Simulation summary

Q: What does SevenNet-0+D3(BJ) (machine-learned potential) give for Ba2MgF6 (P-3m1)?
A: The unit cell volume (Z = 1) is 132.1 Å³.

Q: What does SevenNet-0 (machine-learned potential) give for Pb3Si5 (I-42m, #121)?
A: The unit cell volume (Z = 2) is 457.6 Å³.

Q: What does MACE-MPA-0 (machine-learned potential) give for RbSe2 (I4/mmm, #139)?
A: The unit cell volume is 218.2 Å³ and the number of atoms in the cell is 6.

Q: What does HSE06 give for Hg3O8Re2S2 (I213, #199)?
A: The unit cell volume is 1289 Å³, the number of formula units Z is 4 and the volume per atom is 21.48 Å³.

Task: estimate the r²SCAN result for CoMo2 (I4/mcm, #140).
Answer: unit cell volume 165.9 Å³ and number of formula units Z 4

Task: estimate the r²SCAN result for AlPtZn2 (P63/mmc, #194).
Answer: unit cell volume 123.6 Å³ and number of atoms in the cell 8

Task: estimate the r2SCAN+SOC result for GePt4 (Cmmm, #65).
Answer: unit cell volume 161.0 Å³ and number of atoms in the cell 10

Task: estimate the PET-MAD-S 1.6 (machine-learned potential) result for AlCuTl (Fmmm, #69) (remark: doubtful: it relaxed to a cell whose proportions differ from the given one's by over 8%).
Answer: unit cell volume 492.4 Å³, number of formula units Z 8 and volume per atom 20.52 Å³

Q: What does r2SCAN+D3(BJ)-ATM give for As2Zr3 (Pnma, #62)?
A: The unit cell volume is 400.1 Å³, the number of formula units Z is 4 and the volume per atom is 20.00 Å³.

Task: estimate the GGA-PBEsol result for CuNaO (I4/mmm, #139).
Answer: unit cell volume 359.1 Å³ and number of formula units Z 8

Q: What does LDA give for Hg2SSe2Zn (Cm, #8)?
A: The unit cell volume is 296.4 Å³, the number of formula units Z is 2 and the volume per atom is 24.70 Å³.

Q: What does r²SCAN give for CoGaV2 (Immm, #71)?
A: The unit cell volume is 98.71 Å³ and the number of formula units Z is 2.

Task: estimate the r²SCAN result for A15 SnZr3 (Pm-3n, #223).
Answer: unit cell volume 179.0 Å³ and number of formula units Z 2

Task: estimate the revPBE+D3(BJ) result for Br3PbTl (Pm-3m, #221).
Answer: unit cell volume (5 atoms) 201.0 Å³ and volume per atom 40.21 Å³

Q: What does r2SCAN+rVV10 give for rocksalt caesium fluoride (Fm-3m, #225)?
A: The unit cell volume (8 atoms) is 210.5 Å³ and the volume per atom is 26.31 Å³.

Q: What does GGA-PBEsol give for Cs2HfS3 (P21/m, #11)?
A: The unit cell volume (Z = 2) is 341.8 Å³.

Task: estimate the r2SCAN+rVV10 result for Pb2BiInS5 (Cmc21).
Answer: unit cell volume (Z = 4) 889.6 Å³ and volume per atom 24.71 Å³

Q: What does GGA-PBEsol give for CCaFKO3 (P-6m2, #187)?
A: The unit cell volume is 100.0 Å³ and the number of atoms in the cell is 7.

Q: What does r2SCAN+rVV10 give for As6Ca10O26 (P1, #1)?
A: The unit cell volume is 559.9 Å³ and the number of formula units Z is 1.

Task: estimate the PET-OMAD-S (machine-learned potential) result for thiospinel CuIr2S4 (Fd-3m).
Answer: unit cell volume 935.4 Å³, number of formula units Z 8 and volume per atom 16.70 Å³

Q: What does MACE-MPA-0 (machine-learned potential) give for AgAsCu2S3Se (Cm, #8)?
A: The unit cell volume (Z = 2) is 332.6 Å³ and the volume per atom is 20.79 Å³.

Q: What does r2SCAN+D3(BJ) give for Ba4Se3Te (I4/mmm)?
A: The unit cell volume is 607.6 Å³, the number of formula units Z is 2 and the volume per atom is 37.98 Å³.

Task: estimate the GGA-PBEsol result for AlPt2 (Fm-3m, #225).
Answer: unit cell volume (Z = 4) 190.8 Å³

Q: What does LDA give for molybdenum monophosphide (Pnma, #62)?
A: The unit cell volume (Z = 4) is 112.2 Å³.